According to PBEsol+SOC, UBC [Cmcm] (+2.4% biaxial strain in the (001) plane) has an electronic DOS in a window of about ±0.2 eV centered on the Fermi energy of 1.469 states/eV per atom, a strain-induced change in total energy of 19.20 meV atom⁻¹ and a direction-averaged in-plane stress σip (positive for tension) of 10.50 GPa.

According to HSE06, Zn4AuZr [No. 191] has an electronic DOS in a window of about ±0.2 eV centered on the Fermi energy of 0.357 states/eV per atom, a VRH shear modulus G of 42.09 GPa, a Hill Young's modulus EH of 111.5 GPa, a single-crystal elastic constant C11 of 185.1 GPa, a single-crystal elastic constant C12 of 58.11 GPa and a single-crystal elastic constant C13 of 75.04 GPa.

At the r2SCAN level, Co3Ag2Ir [No. 10] shows an electronic DOS in a window of about ±0.2 eV centered on the Fermi energy of 0.706 states/eV per atom, a degree of spin polarisation around EF of -57.93 % and a largest local magnetic moment (spin contribution) of 2.127 μB.

According to HSE06, Co2Pt2IrAl [P4mm] has an electronic DOS in a window of about ±0.2 eV centered on the Fermi energy of 0.281 states/eV per atom, a degree of spin polarisation around EF of -1.50 %, a VRH shear modulus G of 85.76 GPa, a Hill Young's modulus EH of 224.0 GPa, a single-crystal elastic constant C11 of 308.4 GPa and a single-crystal elastic constant C12 of 105.2 GPa.

At the HISS level, MnCoIn [I4mm] shows an electronic DOS in a window of about ±0.2 eV centered on the Fermi energy of 0.332 states/eV per atom, a degree of spin polarisation around EF of -41.08 % and a largest local magnetic moment (spin contribution) of 4.004 μB.

At the optB86b-vdW level, ZrNbN [P4/nmm] shows an electronic DOS in a window of about ±0.2 eV centered on the Fermi energy of 0.478 states/eV per atom.

According to HSE12s, an Ag3Au4Pd(100) slab [No. 139] (6.1 Å thick layer) has an electronic DOS in a window of about ±0.2 eV centered on the Fermi energy of 0.237 states/eV per atom.

At the r2SCAN level, CoGe2 [No. 136] (biaxial ε∥ = +2%, (001) plane) shows an electronic DOS in a window of about ±0.2 eV centered on the Fermi energy of 0.496 states/eV per atom, a strain-induced change in total energy of 7.773 meV atom⁻¹ and a direction-averaged in-plane stress σip (positive for tension) of 3.800 GPa.

According to OFR2, SnTiSe4 [No. 12] (biaxial ε∥ = +2.4%, (100) plane) has an electronic DOS in a window of about ±0.2 eV centered on the Fermi energy of 0.347 states/eV per atom.

At the r2SCAN level, InCuAg2S4 [No. 121] (biaxial ε∥ = +1.6%, (001) plane) (remark: doubtful: the average over energy may be far from the value at the Fermi level itself, and can even change the other way) shows an electronic DOS in a window of about ±0.2 eV centered on the Fermi energy of 0.712 states/eV per atom.

At the r2SCAN level, IrMoV2 [No. 123] shows an electronic DOS in a window of about ±0.2 eV centered on the Fermi energy of 1.042 states/eV per atom and an average electron speed at the Fermi level of 3.206 10⁵ m/s.

At the PBEsol level, Al5PtNi2Co2 [No. 10] shows an electronic DOS in a window of about ±0.2 eV centered on the Fermi energy of 0.557 states/eV per atom.